Crystal & Space group & Theory & γel [mJ/(mol K²)] \\
\hline
Co4SiGe & Imma & PBEsol+DMFT & 43.158 \\